Simulation summary

At the r²SCAN level, K$_{4}$Mg$_{2}$SnGe [Amm2] shows an electron density of states mass of 0.18 m_e, an effective density of conduction states at 300 K of 1.8e+18 per cm³, a distance to the next conduction band of 0.10 eV, a hole mass of 1.1 m_e, a hole density of states mass of 1.4 m_e and an effective density of valence states at 300 K of 4e+19 per cm³. According to r²SCAN, CaErO(BO$_{3}$) [Pnma] has an electron density of states mass of 0.57 m_e, an effective density of conduction states at 300 K of 1.1e+19 per cm³, a distance to the next conduction band of 0.33 eV, a hole mass of 2.6 m_e, a hole density of states mass of 3.1 m_e and an effective density of valence states at 300 K of 1.4e+20 per cm³. At the r²SCAN level, SrCa3Si2 [Pmc21] shows an electron density of states mass of 0.38 m_e, an effective density of conduction states at 300 K of 5.8e+18 per cm³, a distance to the next conduction band of 0.68 eV, a hole mass of 0.72 m_e, a hole density of states mass of 1.3 m_e and an effective density of valence states at 300 K of 3.9e+19 per cm³. At the r²SCAN+U level, SrBiCr$_{2}$O$_{6}$ [P1] shows an electron density of states mass of 6.7 m_e, an effective density of conduction states at 300 K of 4.3e+20 per cm³, a distance to the next conduction band of its spin of 1.75 eV, a hole mass of 3.4 m_e, a hole density of states mass of 5.0 m_e and an effective density of valence states at 300 K of 2.8e+20 per cm³. According to r²SCAN+U, MnP$_{3}$O$_{9}$ [P$\bar{1}$] has an electron density of states mass of 16 m_e, an effective density of conduction states at 300 K of 1.6e+21 per cm³, a distance to the next conduction band of its spin of 2.10 eV, a hole mass of 27 m_e, a hole density of states mass of 12 m_e and an effective density of valence states at 300 K of 1e+21 per cm³. According to r²SCAN+U, SrMn(SO$_{4}$)$_{2}$ [R$\bar{3}$] has an electron density of states mass of 0.45 m_e, an effective density of conduction states at 300 K of 7.7e+18 per cm³, a distance to the next conduction band of its spin of 2.15 eV, a distance to the conduction bottom of the other spin of 0.16 eV, a hole mass of 4.3 m_e and a hole density of states mass of 6.1 m_e. At the r²SCAN level, BiZnF$_{5}$ [C2/c] shows an electron density of states mass of 1.2 m_e, an effective density of conduction states at 300 K of 3.3e+19 per cm³, a distance to the next conduction band of 0.85 eV, a hole mass of 1.3 m_e, a hole density of states mass of 4.6 m_e and an effective density of valence states at 300 K of 2.5e+20 per cm³. At the r²SCAN+rVV10 level, K$_{3}$Pm$_{3}$NpS$_{8}$ [R$\bar{3}$m] shows an electron density of states mass of 7.0 m_e, an effective density of conduction states at 300 K of 4.7e+20 per cm³, a distance to the next conduction band of its spin of 0.03 eV, a hole mass of 12 m_e, a hole density of states mass of 6.4 m_e and an effective density of valence states at 300 K of 4e+20 per cm³. According to r²SCAN, K2UPuO6 [Fm-3m] has an electron density of states mass of 17 m_e, an effective density of conduction states at 300 K of 1.7e+21 per cm³, a distance to the next conduction band of its spin of 0.07 eV, a distance to the conduction bottom of the other spin of 0.03 eV, a hole mass of 5.7 m_e and a hole density of states mass of 5.8 m_e. At the r²SCAN level, Pm6ReO12 [R-3] shows an electron density of states mass of 6.7 m_e, an effective density of conduction states at 300 K of 4.3e+20 per cm³, a distance to the next conduction band of its spin of 0.00 eV, a distance to the conduction bottom of the other spin of 0.32 eV, a hole mass of 14 m_e and a hole density of states mass of 11 m_e. According to r²SCAN+rVV10, Sr6P3N [R-3] has an electron density of states mass of 0.27 m_e, an effective density of conduction states at 300 K of 3.4e+18 per cm³, a distance to the next conduction band of 0.83 eV, a hole mass of 6.5 m_e, a hole density of states mass of 7.5 m_e and an effective density of valence states at 300 K of 5.1e+20 per cm³. According to r²SCAN+U, Sc$_{2}$V$_{4}$O$_{9}$ [P2/c] has an electron density of states mass of 10 m_e, an effective density of conduction states at 300 K of 8.2e+20 per cm³, a distance to the next conduction band of its spin of 0.00 eV, a hole mass of 18 m_e, a hole density of states mass of 9.7 m_e and an effective density of valence states at 300 K of 7.5e+20 per cm³. According to r²SCAN, Ba6La2Al4O15 [P2/c] has an electron density of states mass of 0.68 m_e, an effective density of conduction states at 300 K of 1.4e+19 per cm³, a distance to the next conduction band of 0.05 eV, a hole mass of 9.0 m_e, a hole density of states mass of 6.7 m_e and an effective density of valence states at 300 K of 4.3e+20 per cm³. According to r²SCAN, PN$_{2}$H [P2$_{1}$2$_{1}$2$_{1}$] has an electron density of states mass of 1.1 m_e, an effective density of conduction states at 300 K of 3e+19 per cm³, a distance to the next conduction band of 0.02 eV, a hole mass of 1.4 m_e, a hole density of states mass of 1.5 m_e and an effective density of valence states at 300 K of 4.6e+19 per cm³. According to r²SCAN, BiSbO$_{4}$ [Cmcm] has an electron density of states mass of 1.1 m_e, an effective density of conduction states at 300 K of 2.8e+19 per cm³, a distance to the next conduction band of 1.50 eV, a hole mass of 1.6 m_e, a hole density of states mass of 3.7 m_e and an effective density of valence states at 300 K of 1.8e+20 per cm³. At the r²SCAN+rVV10 level, K$_{3}$Sc$_{2}$AlSe$_{6}$ [C2/m] shows an electron density of states mass of 2.2 m_e, an effective density of conduction states at 300 K of 8e+19 per cm³, a distance to the next conduction band of 0.50 eV, a hole mass of 0.77 m_e, a hole density of states mass of 1.3 m_e and an effective density of valence states at 300 K of 3.7e+19 per cm³. According to r²SCAN+rVV10, Cs2HgBrCl3 [Immm] has an electron density of states mass of 0.65 m_e, an effective density of conduction states at 300 K of 1.3e+19 per cm³, a distance to the next conduction band of 3.17 eV, a hole mass of 0.53 m_e, a hole density of states mass of 1.4 m_e and an effective density of valence states at 300 K of 4.4e+19 per cm³. According to r²SCAN+rVV10, C$_{7}$H$_{6}$CuIN$_{4}$ [P$\bar{1}$] has an electron density of states mass of 5.8 m_e, an effective density of conduction states at 300 K of 3.5e+20 per cm³, a distance to the next conduction band of 0.22 eV, a hole mass of 4.9 m_e, a hole density of states mass of 5.7 m_e and an effective density of valence states at 300 K of 3.4e+20 per cm³. At the r²SCAN+rVV10 level, K$_{2}$Tl$_{2}$P$_{2}$S$_{6}$ [C2/m] shows an electron density of states mass of 1.4 m_e, an effective density of conduction states at 300 K of 4.2e+19 per cm³, a distance to the next conduction band of 0.10 eV, a hole mass of 1.2 m_e, a hole density of states mass of 2.7 m_e and an effective density of valence states at 300 K of 1.1e+20 per cm³. At the r²SCAN+rVV10 level, C14H10Cl2N2O [P-1] shows an electron density of states mass of 11 m_e, an effective density of conduction states at 300 K of 9.2e+20 per cm³, a distance to the next conduction band of 0.00 eV, a hole mass of 11 m_e, a hole density of states mass of 8.7 m_e and an effective density of valence states at 300 K of 6.4e+20 per cm³. At the r²SCAN level, BaCu2O2 [I41/amd] shows an electron density of states mass of 0.41 m_e, an effective density of conduction states at 300 K of 6.6e+18 per cm³, a distance to the next conduction band of 0.65 eV, a hole mass of 1.6 m_e, a hole density of states mass of 2.1 m_e and an effective density of valence states at 300 K of 7.8e+19 per cm³. At the r²SCAN level, Fr$_{2}$NaGaF$_{6}$ [R$\bar{3}$m] shows an electron density of states mass of 0.42 m_e, an effective density of conduction states at 300 K of 6.8e+18 per cm³, a distance to the next conduction band of 1.68 eV, a hole mass of 11 m_e, a hole density of states mass of 17 m_e and an effective density of valence states at 300 K of 1.7e+21 per cm³. According to r²SCAN, LiP$_{5}$ [Pna2$_{1}$] has an electron density of states mass of 1.2 m_e, an effective density of conduction states at 300 K of 3.5e+19 per cm³, a distance to the next conduction band of 0.00 eV, a hole mass of 0.73 m_e, a hole density of states mass of 1.8 m_e and an effective density of valence states at 300 K of 6.1e+19 per cm³. According to r²SCAN, TlSbB$_{2}$O$_{6}$ [Cc] has an electron density of states mass of 2.1 m_e, an effective density of conduction states at 300 K of 7.6e+19 per cm³, a distance to the next conduction band of 1.38 eV, a hole mass of 4.4 m_e, a hole density of states mass of 6.7 m_e and an effective density of valence states at 300 K of 4.3e+20 per cm³. According to r²SCAN+rVV10, O [P42/mnm] has an electron density of states mass of 5.3 m_e, an effective density of conduction states at 300 K of 3e+20 per cm³, a distance to the next conduction band of its spin of 0.39 eV, a hole mass of 21 m_e, a hole density of states mass of 43 m_e and an effective density of valence states at 300 K of 7.1e+21 per cm³. At the r²SCAN+U level, Cr$_{2}$MoSiO$_{6}$ [P1] shows an electron density of states mass of 4.1 m_e, an effective density of conduction states at 300 K of 2.1e+20 per cm³, a distance to the next conduction band of its spin of 0.24 eV, a distance to the conduction bottom of the other spin of 0.71 eV, a hole mass of 2.2 m_e and a hole density of states mass of 1.5 m_e. At the r²SCAN level, BaSO$_{4}$ [I4$_{1}$/amd] shows an electron density of states mass of 1.9 m_e, an effective density of conduction states at 300 K of 6.4e+19 per cm³, a distance to the next conduction band of 0.00 eV, a hole mass of 2.7 m_e, a hole density of states mass of 3.6 m_e and an effective density of valence states at 300 K of 1.7e+20 per cm³. According to r²SCAN, LiCaLaS$_{3}$ [Pnma] has an electron density of states mass of 1.0 m_e, an effective density of conduction states at 300 K of 2.7e+19 per cm³, a distance to the next conduction band of 0.27 eV, a hole mass of 1.1 m_e, a hole density of states mass of 1.2 m_e and an effective density of valence states at 300 K of 3.3e+19 per cm³. According to r²SCAN, NpZrN$_{2}$Te [P2$_{1}$/m] has an electron density of states mass of 9.5 m_e, an effective density of conduction states at 300 K of 7.4e+20 per cm³, a distance to the next conduction band of its spin of 0.00 eV, a hole mass of 0.71 m_e, a hole density of states mass of 1.6 m_e and an effective density of valence states at 300 K of 5.1e+19 per cm³. At the r²SCAN+rVV10 level, C$_{13}$H$_{15}$NOS$_{2}$ [P2$_{1}$] shows an electron density of states mass of 18 m_e, an effective density of conduction states at 300 K of 2e+21 per cm³, a distance to the next conduction band of 0.00 eV, a hole density of states mass of 17 m_e, an effective density of valence states at 300 K of 1.8e+21 per cm³ and a distance to the next valence band of 0.00 eV. According to r²SCAN, SrVH2O [I4/mcm] has an electron density of states mass of 5.2 m_e, an effective density of conduction states at 300 K of 3e+20 per cm³, a distance to the next conduction band of its spin of 0.17 eV, a hole mass of 7.3 m_e, a hole density of states mass of 30 m_e and an effective density of valence states at 300 K of 4.2e+21 per cm³. According to r²SCAN+U, Rb$_{2}$NiPdCl$_{6}$ [Fm$\bar{3}$m] has an electron density of states mass of 0.71 m_e, an effective density of conduction states at 300 K of 1.5e+19 per cm³, a distance to the next conduction band of its spin of 1.36 eV, a distance to the conduction bottom of the other spin of 1.52 eV, a hole mass of 0.95 m_e and a hole density of states mass of 4.3 m_e.